{"compound": "BeHgCd2Te4", "space_group": "Cm, no. 8", "method": "GLLB-SC", "electron band mass [m₀]": 0.09}
{"compound": "Rb2HPO3", "space_group": "Pnma, no. 62", "method": "r2SCAN", "energy above the convex hull [meV per atom]": 0.0, "atomization energy per atom [eV atom⁻¹]": 4.27, "density [g/cm3]": 3.30}